First-principles data

compound & symmetry & theory & 450 nm reflectance [%] & 550 nm reflectance [%] & 633 nm reflectance [%] & 650 nm reflectance [%] \\
\hline
PtNiLa$_2$N & P4/mmm & DFT-r2SCAN & 41 & 46 & 49 & 50 \\